Calculations on GaAg8 (#139) with hybrid DFT (HSE06) yield a unit cell volume of 315.3 Å³, a number of formula units Z of 2 and a volume per atom of 17.52 Å³.

Calculations on PuMgF6 (#12) with r²SCAN+U yield a unit cell volume of 268.2 Å³ and a number of atoms in the cell of 16.

With GFN1-xTB (tight binding), we obtain for BN (P-6m2) a unit cell volume (4 atoms) of 37.04 Å³.

With r²SCAN+rVV10, we obtain for SnTl2ZnP4 (#121) a unit cell volume of 394.6 Å³ and a number of atoms in the cell of 16.

Calculations on TaNbP2 (Imm2) with PET-MAD-S 1.6 (machine-learned potential) yield a unit cell volume of 126.9 Å³ and a number of atoms in the cell of 8.

Calculations on Pt2Se3S (P2/m) with r²SCAN+D3(BJ) yield a unit cell volume of 252.4 Å³, a number of formula units Z of 2 and a volume per atom of 21.04 Å³.

With DFT (r2SCAN), we obtain for RhRu2Li (#156) a unit cell volume (Z = 2) of 108.2 Å³.

With DFT (r2SCAN), we obtain for MnSi2 (manganese disilicide) (#139) a unit cell volume of 69.78 Å³ and a number of atoms in the cell of 6.